DFT results

With HSE06, we obtain for the (100) surface of SrNi2Si2N (I4/mmm) (5.7 Å film) an average DOS within approximately ±0.2 eV of the Fermi level of 0.291 states/eV per atom. With LDA, we obtain for Nb₆Cr₂Sn (Imm2) (-3% biaxial strain in the (001) plane) an average DOS within approximately ±0.2 eV of the Fermi level of 1.032 states/eV per atom. With vdW-DF-C09, we obtain for W₄Rh (R3̄m) (on the lattice of Nb4Rh) an average DOS within approximately ±0.2 eV of the Fermi level of 1.254 states/eV per atom. With WC, we obtain for Zr₄MoCo (I422) (on the lattice of Zr4FeCo) an average DOS within approximately ±0.2 eV of the Fermi level of 1.179 states/eV per atom. With vdW-DF-C09, we obtain for VRh3 (Pm-3m) an average DOS within approximately ±0.2 eV of the Fermi level of 0.594 states/eV per atom, a mean Fermi velocity ⟨v_F⟩ of 4.887 10⁵ m/s, a G_VRH of 172.5 GPa, an isotropic Young's modulus in the Voigt–Reuss–Hill (VRH) scheme of 430.6 GPa, a stiffness matrix element C11 of 445.3 GPa and a stiffness matrix element C12 of 204.3 GPa. Calculations on AuSnSb₂ (Cmmm) with HSE06 yield an average DOS within approximately ±0.2 eV of the Fermi level of 0.414 states/eV per atom and a mean Fermi velocity ⟨v_F⟩ of 9.872 10⁵ m/s. Calculations on Ti₂Co₃Ni₂Al₃ (P4mm) with r2SCAN yield an average DOS within approximately ±0.2 eV of the Fermi level of 0.585 states/eV per atom, a spin polarization near E_F of 14.25 % and a largest on-site spin moment of 1.234 Bohr magnetons. With AM05, we obtain for niobium (Fddd) (at 9 GPa) an average DOS within approximately ±0.2 eV of the Fermi level of 1.053 states/eV per atom and a mean Fermi velocity ⟨v_F⟩ of 5.865 10⁵ m/s. Calculations on NbW (Cmmm) (at 7.5 GPa) with HSE06 yield an average DOS within approximately ±0.2 eV of the Fermi level of 0.569 states/eV per atom and a mean Fermi velocity ⟨v_F⟩ of 8.099 10⁵ m/s. With r2SCAN, we obtain for a (0001) slab of Ba₃SrPt₃ (R3̄) (12.0 Å film) an average DOS within approximately ±0.2 eV of the Fermi level of 0.507 states/eV per atom. Calculations on Zn₄P (Pm3̄m) with vdW-DF-cx yield an average DOS within approximately ±0.2 eV of the Fermi level of 0.365 states/eV per atom, a stiffness matrix element C11 of 130.6 GPa, a stiffness matrix element C12 of 10.38 GPa and a stiffness matrix element C44 of -6.05 GPa. Calculations on Ca₂Co₃Au (R3̄m) (-2% biaxial strain in the (10-10) plane) with HSE06 yield an average DOS within approximately ±0.2 eV of the Fermi level of 0.194 states/eV per atom, a spin polarization near E_F of 16.79 %, a largest on-site spin moment of 1.883 Bohr magnetons, an energy difference ΔE with respect to the unstrained lattice of 6.166 meV per atom and a mean in-plane stress σ_∥ (positive = tensile) of -2.845 GPa. Calculations on MnP-type PdGe (Pnma) (at 7.5 GPa) with vdW-DF yield an average DOS within approximately ±0.2 eV of the Fermi level of 0.234 states/eV per atom. With PBEsol, we obtain for the (110) surface of V3AsN (Cmcm) (5.9 Å film) an average DOS within approximately ±0.2 eV of the Fermi level of 0.856 states/eV per atom. Calculations on Ni3Si (I4/mmm) with HSE06 yield an average DOS within approximately ±0.2 eV of the Fermi level of 0.521 states/eV per atom. With TPSS, we obtain for nickel monosilicide (P2₁3) (on the lattice of NiGe) (remark: doubtful: the average over energy may be far from the value at the Fermi level itself, and can even change the other way) an average DOS within approximately ±0.2 eV of the Fermi level of 0.395 states/eV per atom.